First-principles data

Q: What does r2SCAN+U+rVV10 give for trigonal RbAgMn2Br8 (P-3)?
A: The Vzz(Rb) is 0.05 ×10²¹ V/m², the Rb quadrupolar asymmetry parameter ηQ is 0.00, the magnitude of CQ(Rb) is 0.176 MHz, the highest zero-field quadrupole resonance frequency of the Rb nuclei is 0.088 MHz, the Vzz(Ag) is -0.99 ×10²¹ V/m² and the Ag quadrupolar asymmetry parameter ηQ is 0.00.

Task: estimate the DFT (r2SCAN) result for tetragonal NaCuTe (P4/nmm).
Answer: Vzz(Na) 0.055 ×10²¹ V/m², Na quadrupolar asymmetry parameter ηQ 0.00, magnitude of CQ(Na) 0.139 MHz, highest zero-field quadrupole resonance frequency of the Na nuclei 0.069 MHz, Vzz(Cu) -0.40 ×10²¹ V/m² and Cu quadrupolar asymmetry parameter ηQ 0.00

Q: What does DFT (r2SCAN) give for trigonal SrPt2ZnGa2 (P-3m1)?
A: The Vzz(Sr) is -3.88 ×10²¹ V/m², the Sr quadrupolar asymmetry parameter ηQ is 0.00, the magnitude of CQ(Sr) is 28.6 MHz, the highest zero-field quadrupole resonance frequency of the Sr nuclei is 4.77 MHz, the Vzz(Zn) is 3.01 ×10²¹ V/m² and the Zn quadrupolar asymmetry parameter ηQ is 0.00.

Task: estimate the DFT (r2SCAN) result for tetragonal Ba2Pt3AuGa4 (P-4m2).
Answer: Vzz(Ba) 0.72 ×10²¹ V/m², magnitude of CQ(Ba) 4.11 MHz and highest zero-field quadrupole resonance frequency of the Ba nuclei 2.08 MHz